Simulation summary

Q: What does r²SCAN give for the (101) Fe8Co2Ga surface (space group C2/m, #12)?
A: The work function Φ is 3.9 eV.

Q: What does r²SCAN give for the (110) surface of Sc3Zn3O (space group Fd-3m) (ending in half a plane of Zn over 2 Sc)?
A: The work function Φ is 3.3 eV.